Simulation summary

Q: What does r²SCAN give for CdSeO3 (Pnma, #62)?
A: The computed least direct gap is 3.94 eV.

Q: What does HSE06 give for Te17Se12 (P1)?
A: The computed least direct gap is 0.76 eV.